We ran r²SCAN+U on CoHfF6 (R-3) and found that its vib. entropy (50 K) is 20.8 J/(mol K), its vib. entropy (100 K) is 66.4 J/(mol K), its vib. entropy (200 K) is 148.8 J/(mol K), its vib. entropy (298 K) is 212.0 J/(mol K), its vib. entropy (600 K) is 339.2 J/(mol K) and its vib. entropy (1000 K) is 438.4 J/(mol K).
We ran r2SCAN on TaMnB4 (P6/mmm) and found that its E above hull is 50 meV atom⁻¹, its cohesive energy Ec is 6.51 eV/atom, its density of states at the Fermi level is 0.28 per eV per atom, its unenhanced Sommerfeld coefficient γ is 3.96 mJ/(mol K²), its D_calc is 9.02 g cm⁻³ and its formation energy E_f calculated with spin–orbit coupling (SOC) is -0.514 eV/atom.
We ran r²SCAN+rVV10 on Fe2TaTe3 (P21/m) and found that its heat capacity Cv at 50 K is 55.8 J/(mol K), its heat capacity Cv at 100 K is 105.0 J/(mol K), its heat capacity Cv at 200 K is 135.0 J/(mol K), its heat capacity Cv at 298 K is 142.8 J/(mol K), its heat capacity Cv at 600 K is 147.6 J/(mol K) and its heat capacity Cv at 1000 K is 148.8 J/(mol K).
We ran PBEsol+DMFT on MgNi2Al (P4/mmm) and found that its Sommerfeld constant is 5.616 mJ/(mol K²).
When Mg6In2N (Fm-3m) is calculated with r2SCAN, the wavenumber of the lowest-lying optical phonon at the Brillouin zone centre (negative if imaginary) is 90.42 cm-1, the orientation-averaged linear thermal expansion coefficient αL(300 K) is 17.86 ppm/°C, the macroscopic Grüneisen parameter at room temperature is 1.500, the heat capacity at room temperature under constant pressure is 211.05 J/(mol K) and the standard entropy at 298.15 K is 267.75 J/(mol K).
When V3Mo2Pd (P4/mmm) is calculated with PBEsol+DMFT, the Sommerfeld constant is 19.536 mJ/(mol K²).
We ran r2SCAN on SrCu3Ru4O12 (Im-3) and found that its E above hull is 0.0 meV atom⁻¹, its cohesive energy Ec is 4.92 eV/atom, its density of states at the Fermi level is 0.31 per eV per atom, its unenhanced Sommerfeld coefficient γ is 14.6 mJ/(mol K²) and its D_calc is 7.04 g cm⁻³.
We ran PBEsol+DMFT on Ir2Ni (P-3m1) (+0.75% (11-20) biaxial strain) and found that its Sommerfeld constant is 10.878 mJ/(mol K²).
We ran r2SCAN on NbMoRu (P4/nmm) and found that its E above hull is 107 meV atom⁻¹, its cohesive energy Ec is 6.23 eV/atom, its density of states at the Fermi level is 0.65 per eV per atom, its unenhanced Sommerfeld coefficient γ is 4.59 mJ/(mol K²) and its D_calc is 10.1 g cm⁻³.
When Ca3NbO5 (P21/c) is calculated with PET-MAD, harmonic, at constant volume, on a structure that the potential relaxed and DFT didn't, the lattice specific heat Cv at 298 K (harmonic phonons, ML potential) is 181.8 J/(mol K).
We ran r2SCAN on Ca2Pt4SnGe3 (P-4m2) and found that its E above hull is 35 meV atom⁻¹, its cohesive energy Ec is 4.99 eV/atom, its density of states at the Fermi level is 0.42 per eV per atom, its unenhanced Sommerfeld coefficient γ is 9.9 mJ/(mol K²), its D_calc is 10.17 g cm⁻³ and its formation energy E_f calculated with spin–orbit coupling (SOC) is -0.789 eV/atom.
We ran r2SCAN on FeRuSi2 (P4/mmm) and found that its orientation-averaged linear thermal expansion coefficient αL(300 K) is 8.381 ppm/°C, its macroscopic Grüneisen parameter at room temperature is 2.133, its heat capacity at room temperature under constant pressure is 88.08 J/(mol K) and its standard entropy at 298.15 K is 87.56 J/(mol K).